Crystal; Space group; Method; Remark; Formation energy [eV per atom]
monoclinic Ca₆As₂PN; P2₁/c; r2SCAN+rVV10; -; -1.29
V2NbSi2; P4/mbm; DFT (r2SCAN); -; -0.53
trigonal Sc₃In₂B₄; P3̄m1; DFT (r2SCAN); -; -0.66
monoclinic Hg₂Zn₂STe₃; Pm; DFT (LDA); -; -0.28
Co2AgSn; P4/mmm; hybrid DFT (HSE06); doubtful: it includes the strain energy of another functional's geometry; 0.27
monoclinic Pb₂YbSbO₆; C2/m; DFT (r2SCAN); -; -1.95
trigonal ordered CuTe₀.₂S₀.₈; P3̄m1; r2SCAN+rVV10; -; -0.24
tetragonal YAu₂Ge₂; I4/mmm; DFT (r2SCAN); -; -0.49
orthorhombic MgPuO₄; Cmmm; DFT (r2SCAN); -; -2.77
monoclinic Rb₃Ce₂ThS₆; C2/m; r2SCAN+rVV10; -; -2.06
rhombohedral SrCa₂Zn₂Ga₂; R3̄m; PET-OMat-S (machine-learned potential); -; -0.35
InGa3AlAs5; Imm2; PET-OMat-S (machine-learned potential); -; -0.33
tetragonal CuMnSbO₆; P4₂nm; r2SCAN+U; -; -1.42
orthorhombic PdO₂; Pnma; rev-vdW-DF2; -; -0.48
tetragonal ordered SnS₀.₅Se₀.₅; P4/mmm; PET-OMAD-S (machine-learned potential); -; -0.44
monoclinic LiGeSiN₃; Cc; DFT (r2SCAN); -; -0.87
ThCoC2; Amm2; DFT (r2SCAN); -; -0.33
trigonal CsCaNpBr₆; P3̄1c; r2SCAN+U; -; -2.11
tetragonal V₅W₁₁; P4/mmm; DFT (r2SCAN); -; -0.09
Ac2CuP2O; C2/m; DFT (r2SCAN); -; -1.89
monoclinic HfVO₄; P2/c; DFT (r2SCAN); -; -3.20
tetragonal Sc₂BiO₂; I4/mmm; TM; -; -2.63
orthorhombic Ba₃SiO; Pnma; DFT (r2SCAN); -; -1.40
tetragonal Th₄N₄BrCl₃; I4mm; DFT (PBEsol); -; -2.18
monoclinic Ca₂Ag₂Ga₃; C2/m; DFT (r2SCAN); -; -0.36
AuTaWO6; C2221; r2SCAN+U; -; -2.18
tetragonal Cr₂Rh₃; I4/mmm; DFT (r2SCAN); -; 0.06
Tl3Tb2BiSe6; C2/m; r2SCAN+rVV10; -; -1.24
orthorhombic MgMnB₄; Pbam; DFT (r2SCAN); -; -0.29
tetragonal YCuS₂; P4̄2₁m; DFT (r2SCAN); -; -1.56
stannite Cu2ZnSiTe4; I-42m; hybrid DFT (HSE06); -; -0.31
CaRh2In2; P4/mbm; DFT (r2SCAN); -; -0.52